Calculated properties

| Crystal | Symmetry | Method | Result |
|---|---|---|---|
| Mg2BN2Br | C2/c | CHGNet 0.3.0 (machine-learned potential) | cell volume V (24 atoms) 379.2 Å³ |
| Sc4Co2Pd5Sn4 | P-42m | DFT (r2SCAN) | cell volume V 267.1 Å³; number of formula units Z 1 |
| YCd2In | Fm-3m | DFT (r2SCAN) | cell volume V 377.0 Å³; number of atoms in the cell 16 |
| GeO2 (germania) | C222_1 | DFT-PBE | cell volume V 408.2 Å³; number of formula units Z 8 |
| CaSb2O4 | C2/m | r2SCAN+rVV10 | cell volume V 458.4 Å³; number of formula units Z 4 |
| TiTaPt2 | Cmmm | DFT (r2SCAN) | cell volume V (8 atoms) 126.1 Å³; volume per atom 15.76 Å³ |
| Mg2RuH6 | Fm-3m | hybrid DFT (HSE06) | cell volume V (Z = 4) 284.5 Å³ |
| Na4Li3Ag2Mg3Te8 | P1 | DFT (r2SCAN) | cell volume V (40 atoms) 1134 Å³ |
| TlBa2AgTe4 | I-42m | DFT (r2SCAN) | cell volume V 543.8 Å³; number of formula units Z 2 |
| Ni2WO4(O2) | Pc | r2SCAN+U | cell volume V 370.1 Å³; number of atoms in the cell 36; volume per atom 10.28 Å³ |
| LaY2Ga | P4/mmm | DFT (r2SCAN) | cell volume V (4 atoms) 112.6 Å³; volume per atom 28.16 Å³ |
| Hg2ZnSe3 | P3m1 | DFT (LDA) | cell volume V (Z = 1) 154.2 Å³ |
| Na2ZnCl4 | I-42m | DFT (r2SCAN) | cell volume V 427.7 Å³; number of formula units Z 2 |
| rhombohedral Sb | R-3m | hybrid DFT (HSE06) | cell volume V (hexagonal axes, 6 atoms) 186.9 Å³; volume per atom 31.15 Å³ |
| GaN (gallium nitride) | P-6m2 | rev-vdW-DF2 | cell volume V 54.54 Å³; number of formula units Z 2; volume per atom 13.64 Å³ |
| K3HgCl3 | Pm-3m | r2SCAN+rVV10 | cell volume V (7 atoms) 247.6 Å³ |
| Na2Ba4Ca3MgB6N12 | Cm | DFT (r2SCAN) | cell volume V (Z = 2) 854.0 Å³ |
| BiNiO2F | Imma | r2SCAN+rVV10 | cell volume V 246.8 Å³; number of formula units Z 4 |
| SrBiFeNbO6 | R3 | DFT-PBEsol | cell volume V (hexagonal axes, 30 atoms) 382.8 Å³; volume per atom 12.76 Å³ |
| Y2Mn2Ni15 | R-3m | DFT (r2SCAN) | cell volume V (hexagonal axes) 717.1 Å³; number of formula units Z 3 |
| zinc-blende HfC | F-43m | optB88-vdW | cell volume V (8 atoms) 128.2 Å³; volume per atom 16.03 Å³ |
| MgZn4O5 | P3m1 | rigid-ion Morse (force field) | cell volume V 234.3 Å³; number of formula units Z 2; volume per atom 11.71 Å³ |
| Mo2ZrN3 | P-3m1 | MACE-MPA-0 (machine-learned potential) | cell volume V (12 atoms) 131.4 Å³ |
| MoPdGe | P-62m | PET-OMAD-S (machine-learned potential) | cell volume V (9 atoms) 133.6 Å³ |